V₂Pt₂SSe₇ [Pm, #6], Te dopant on a Se site (Te(Se)) (site 2 of 7), 1 of 14 replaced by r²SCAN+D3(BJ) (remark: doubtful: the average over energy may be far from the value at the Fermi level itself, and can even change the other way) -> density of states N(E) averaged over approximately E_F ± 0.4 eV 0.271 states/eV per atom
Na₂CdSnSSe₃ [Cm, #8] by PBEsol -> Debye temperature (elastic) 121.4 K
Ta₃SiN₄ [Pm3̄m, #221] by r2SCAN -> ΔH_f -0.53 eV/atom
WMo₁₅ [Cmmm, #65] by r2SCAN -> ε_2 at 0.5 eV excluding the intraband (Drude) term 14, ε_2 at 0.75 eV excluding the intraband (Drude) term 18, ε_2 at 1 eV excluding the intraband (Drude) term 20, ε_2 at 1.25 eV excluding the intraband (Drude) term 18, ε_2 at 1.5 eV excluding the intraband (Drude) term 21, ε_2 at 2 eV excluding the intraband (Drude) term 31
YAg₂ScO₄ [P3̄m1, #164], electron carriers by HSE06 with spin–orbit coupling -> maximum power factor per unit relaxation time (PF/τ) at 300 K 4.0 ×10¹⁰ W/(m K² s)
BiCu3S3 [P212121], Cu vacancy, site 4a at 0.13 0.36 0.91, in the growth that favours it most by r²SCAN with HSE06 band edges -> defect formation enthalpy with the Fermi energy at midgap 0.07 eV
Zr₂Mn₃Ir [R3̄m, #166] by r2SCAN -> optical absorption per unit volume of a small spherical particle in water between 400 and 700 nm 12 μm²/μm³, optical absorption per unit volume of a small spherical particle in water between 700 and 1350 nm 4.4 μm²/μm³
Ru-1212 (Sr₂GdCu₂RuO₈) [P4/mbm, #127], for T = 300 K by r2SCAN -> 50% thermal conductivity accumulation frequency 76 cm⁻¹, 90% thermal conductivity accumulation frequency 379 cm⁻¹
Li₂NiGaO₄ [P2/m, #10] by r²SCAN+U -> ΔE to next VB (same spin) 0.62 eV, ΔE to VB top of opposite spin 0.61 eV
cubic NbN(100)/trirutile MgSb₂O₆(100) contact by r²SCAN+rVV10 with HSE06 band edges (remark: this method failed a lab check: a barrier's change between two metals on one substrate) -> electron injection barrier -0.177 eV, hole injection barrier 3.45 eV
CoCuInSb [P2/m, #10], +1.6% uniaxial deformation along [010] by PBEsol+DMFT -> theoretical E_g 0.00 eV
hexagonal YGa₂(0001) on TiO₂(101) (I4₁/amd) by r²SCAN+rVV10 (remark: this method failed a lab check: work of separation) -> work of separation per unit area 2.57 J/m²
Hf₂ZrIn [P4/mmm, #123] by r2SCAN -> real relative permittivity (n² − k²) at 633 nm -7.6, imaginary part of the dielectric constant at a wavelength of 633 nm 22
In₂Ga₃P₃As₂ [R3m, #160] by r2SCAN -> average electron effective mass 0.07 m_e
Mn₄Al₄SiGe₃ [I4mm, #107] by SevenNet-l3i5 (machine-learned potential) -> polycrystalline transverse sound velocity 2.887 km s⁻¹, Debye temperature (elastic) 395.0 K
ScAu₆Zn [C2/m, #12], C2/m-ordered by MACE-MPA-0 (machine-learned potential) -> polycrystalline transverse sound velocity 1.081 km s⁻¹, Debye temperature (elastic) 140.0 K
Na₂MgSn₂Se₆ [C2/m, #12] by HSE06 -> theoretical minimum direct band gap 1.92 eV, theoretical band-gap energy (incl. SOC) 1.60 eV, theoretical minimum direct band gap with spin-orbit coupling 1.90 eV
corundum-type In2O3 [R-3c], C on O's site, in the growth that favours it most by r²SCAN with HSE06 band edges (remark: further charges may be stable) -> energy of formation for net charge +4 with the electron chemical potential at the VBM -4.55 eV, energy of formation for net charge +3 with the electron chemical potential at the VBM -2.59 eV, energy of formation for net charge 0 with the electron chemical potential at the VBM 5.00 eV, energy of formation for net charge -1 with the electron chemical potential at the VBM 7.58 eV, energy of formation for net charge -2 with the electron chemical potential at the VBM 11.22 eV
SrCu₅Ga₂ [Immm, #71] by r2SCAN -> copper 3d occupation number per atom 9.8, DOS-weighted average of E − E_F over occupied Cu 3d states -3.03 eV, gallium 4s occupation number per atom 1.5, DOS-weighted average of E − E_F over occupied Ga 4s states -6.40 eV, gallium 4p occupation number per atom 2.8, DOS-weighted average of E − E_F over occupied Ga 4p states -2.67 eV
ZnIn14Sn [P4/mmm] by r2SCAN -> average Bader volume of Zn 20.9 Å^3, average Bader volume of In 25.9 Å^3, average Bader volume of Sn 28.0 Å^3
InSH [P-6m2], on the lattice of ScSH by TM -> density of states N(E) averaged over approximately E_F ± 0.2 eV 0.267 states/eV per atom, mean Fermi velocity ⟨v_F⟩ 5.116 10⁵ m/s
Ti3Nb13 [Amm2] by r2SCAN -> ΔH_f 0.02 eV/atom
AuZn₂ [C2/m, #12] by HSE12s -> theoretical E_g 0.00 eV
BaPb₂ [P3̄m1, #164] by HSE06 with spin-orbit coupling -> bandgap calculated using HSE06 with SOC 0.00 eV, E_inv (HSE06, negative for inverted bands) -2.88 eV, HSE06 topologically non-trivial gap 0.00 eV